formula; space group; case; functional; result
orthorhombic intermetallic V3Rh2; Fmmm; -; MACE-MPA-0 (machine-learned potential); atomic volume 13.8 Å^3/atom
tetragonal intermetallic Sc2OsTl; P4/mmm; -; DFT-r2SCAN; atomic volume 19.7 Å^3/atom
Hf2I3Br3; P-62m; -; r²SCAN + SOC; "magnitude of the valence-band spin splitting 0.00 meV; valence-band spin-splitting constant 0.07 eV Å; spin-splitting energy ΔE (CB) 7 meV; conduction-band spin-splitting coefficient α 0.09 eV Å"
rhombohedral barium strontium bromide BaSrBr4; R-3m; -; r²SCAN+rVV10; "hole eff. mass (ab plane) 0.99 m_e; hole effective mass along [001] 1.0 m_e"
orthorhombic Zr2PtSi2Ge(100) slab; Pmn2_1; slab thickness = 6.0 Å; HSEsol; vacuum work function 4.24 eV
hexagonal intermetallic La3RhIn3Pb2; P-62m; -; DFT-r2SCAN; D(E_F) 0.45 per eV per atom
AuAsTe4; C2/m; -; r²SCAN+rVV10; "elastic constant C11 95.1 GPa; elastic constant C12 67.7 GPa; elastic constant C13 37.0 GPa; elastic constant C33 144 GPa"
monoclinic C8H12ClNO2; Cc; -; r²SCAN+rVV10 shifted to the HSE06 gap; "refractive index at 589 nm at 20° to the c axis 1.55; real part of the refractive index for E ∥ b at 589 nm 1.81; principal refractive index at 589 nm (23° from a) 1.90"